compound	space group	functional	result
LaCsGeSe4	No. 4	r2SCAN+rVV10	unit cell volume (Z = 2) 447.2 Å³; volume per atom 31.94 Å³
Ca5I2O12	No. 1	DFT (PBE)	unit cell volume (19 atoms) 265.2 Å³; volume per atom 13.96 Å³
Al3PN2	P3m1	TPSS	unit cell volume (Z = 1) 79.90 Å³
Ir4MnCa2P3	No. 115	DFT (r2SCAN)	unit cell volume (Z = 1) 162.3 Å³; volume per atom 16.23 Å³
AuSrSe2	No. 12	DFT (PBEsol)	unit cell volume (Z = 4) 432.5 Å³; volume per atom 27.03 Å³
PbSi2CGe2	No. 44	DFT (PBEsol)	unit cell volume 252.3 Å³; number of formula units Z 2
Sn2Pd2U	No. 139	DFT (r2SCAN)	unit cell volume 223.1 Å³; number of formula units Z 2
NiPtSi2	No. 31	PET-OMAD-S (machine-learned potential)	unit cell volume (Z = 2) 107.5 Å³